According to HSE06 + spin-orbit coupling, conduction electrons in Sr2AuSb (space group Fm-3m, No. 225) has a maximum power factor divided by relaxation time at 300 K with a Seebeck coefficient magnitude of at least 100 μV/K of 39 ×10¹⁰ W/(m K² s).
At the r2SCAN + spin-orbit coupling level, conduction electrons in Hf2N2Se (space group P63/mmc, No. 194) (remark: The undoped crystal's own electrons and holes change the coefficient by 10 μV/K or more up to 10¹⁸ per cm³ at 900 K, and the second set's often at heavier doping and lower temperature too. Those values hang on the gap, and on giving electrons and holes the same relaxation time. r2SCAN usually makes a gap too narrow) shows a max. power factor/τ (T = 300 K) of 6.0 ×10¹⁰ W/(m K² s), a max. power factor/τ (T = 600 K) of 15 ×10¹⁰ W/(m K² s) and a max. power factor/τ (T = 900 K) of 25 ×10¹⁰ W/(m K² s).